First-principles data

* InPt2U (Fm-3m, #225): DFT (r2SCAN) (remark: not the ground state) conventional cell volume 317.7 Å³, number of atoms in the cell 16
* MoAs2 (molybdenum diarsenide) (Cmc2_1, #36): DFT (r2SCAN) cell volume V (12 atoms) 205.1 Å³
* GaBP2 (P3m1, #156): vdW-DF-C09 conventional cell volume (Z = 1) 64.02 Å³, volume per atom 16.01 Å³
* BaPd2Sn2 (P4/nmm): DFT (r2SCAN) volume of the unit cell 245.4 Å³, number of formula units Z 2, volume per atom 24.54 Å³
* ZnSb4Te7 (P-3m1): rev-vdW-DF2 unit cell volume (12 atoms) 372.6 Å³
* WTa2Ge2 (P4/mbm, #127): HSEsol volume of the conventional unit cell 156.7 Å³, number of formula units Z 2
* B2 NiSi (Pm-3m): BLYP conventional cell volume (Z = 1) 24.16 Å³
* K2NiF4-type strontium orthostannate (I4/mmm, #139): DFT (PBEsol) cell volume 207.3 Å³, number of atoms in the cell 14
* Ni8Pt2FeMn (C2/m, #12): DFT (PBEsol) unit cell volume 275.9 Å³, number of atoms in the cell 24
* ZrSiO4 (zirconium silicate) (Pmmm, #47): MACE-MPA-0+D3(BJ) (machine-learned potential) cell volume (Z = 2) 127.9 Å³
* La3Fe2Si4 (Amm2): DFT (r2SCAN) volume of the unit cell (18 atoms) 375.5 Å³, volume per atom 20.86 Å³
* V3CuS6 (R3, #146): DFT (r2SCAN) volume of the conventional unit cell (hexagonal axes) 532.2 Å³, number of atoms in the cell 30
* PdFe2CsBr8 (P1, #1): r2SCAN+U+rVV10 unit cell volume 383.4 Å³, number of atoms in the cell 12
* Al5Mo (P6_322, #182): EAM (force field) unit cell volume 204.5 Å³, number of atoms in the cell 12, volume per atom 17.04 Å³
* SnPd2Lu2 (P4/mbm, #127): PET-OMat-S (machine-learned potential) volume of the unit cell 210.9 Å³, number of formula units Z 2, volume per atom 21.09 Å³
* Mg2C3 (C2/m): PET-MAD-S 1.6 (machine-learned potential) unit cell volume 109.1 Å³, number of atoms in the cell 10, volume per atom 10.91 Å³
* SnGe (P6_3mc, #186): WC unit cell volume (4 atoms) 116.7 Å³
* La4Rh (I41/amd): DFT (r2SCAN) cell volume (Z = 4) 699.0 Å³
* Mn6TeO12 (R-3, #148): DFT (r2SCAN) volume of the unit cell (hexagonal axes, Z = 3) 587.7 Å³
* Ni9Al3C (P4/mmm): DFT (PBE) cell volume 144.8 Å³, number of atoms in the cell 13
* Ac4N2Te3 (C2/m): DFT (r2SCAN) unit cell volume 582.2 Å³, number of atoms in the cell 18, volume per atom 32.34 Å³
* CdAgRb2Br5 (Cmc2_1, #36): r2SCAN+rVV10 unit cell volume 1141 Å³, number of formula units Z 4
* SnU (Pm-3m, #221): SevenNet-l3i5 (machine-learned potential) cell volume 52.01 Å³, number of formula units Z 1, volume per atom 26.00 Å³
* cinnabar-type HgSe (P3221): PET-MAD-S 1.6+D3(BJ) (machine-learned potential) volume of the unit cell 160.2 Å³, number of formula units Z 3